Computed values

* Pb3SSe2 (space group C2/m): PET-OMat-S (machine-learned potential) conventional cell volume (Z = 4) 696.5 Å³
* lanthanum palladium manganese germanide (LaPdMnGe2) (space group I-4m2): SevenNet-l3i5 (machine-learned potential) unit cell volume 193.1 Å³, number of formula units Z 2
* cesium potassium lithium iodide (Cs2KLi2I5) (space group C2/m): r2SCAN cell volume V 1672 Å³, number of formula units Z 4
* Cs2SnP2Se6 (space group P2_1/c): r²SCANh cell volume (Z = 4) 1524 Å³
* YSc4Ni5 intermetallic (space group P4/mmm): r2SCAN unit-cell volume (10 atoms) 162.8 Å³
* LaPtGaSi (space group Cmcm): LDA unit cell volume (Z = 4) 315.3 Å³
* lithium cadmium iodide (LiCdI3) (space group P-3m1): r²SCAN+rVV10 unit cell volume 347.2 Å³, number of formula units Z 2
* magnesium lanthanum gold germanide (MgLaAuGe2) (space group I-4m2): r²SCAN+SOC unit-cell volume (Z = 2) 210.7 Å³
* sodium lead manganese hydride (NaPbMnH6) (space group F-43m): r2SCAN unit cell volume (36 atoms) 385.3 Å³, volume per atom 10.70 Å³
* lanthanum tungsten oxide (LaWO3) (space group Pnma): r2SCAN volume of the conventional unit cell 262.8 Å³, number of atoms in the cell 20
* niobium nitride (NbN) (space group P-6m2): r2SCAN cell volume 86.32 Å³, number of atoms in the cell 8
* BaLuP2O8 (space group P-3m1): r²SCAN+SOC volume of the unit cell 187.6 Å³, number of atoms in the cell 12
* HfPd5Al4 intermetallic (space group P4/mmm): HSE03 cell volume 149.6 Å³, number of atoms in the cell 10, volume per atom 14.96 Å³
* NaLi2Ba4AgB4S12 (space group Pc): HSE06 conventional cell volume (Z = 2) 1158 Å³
* Sr2RhIr intermetallic (space group Amm2): r2SCAN unit cell volume (8 atoms) 221.7 Å³
* MgTiO3 (space group P4mm): LDA conventional cell volume (5 atoms) 58.62 Å³, volume per atom 11.72 Å³